Simulation summary

Sc7Zr2 in P-31m by DFT-r2SCAN => unit cell volume 220.0 Å³, number of atoms in the cell 9